Computed values

| crystal | space group | theory | result |
|---|---|---|---|
| HfTiIr4Zn2 | I-4m2 | MACE-MPA-0 (machine-learned potential) | cell volume 477.5 Å³; number of formula units Z 4 |
| RbKLaYO4 | P2/m | HSE06 | cell volume (8 atoms) 142.6 Å³ |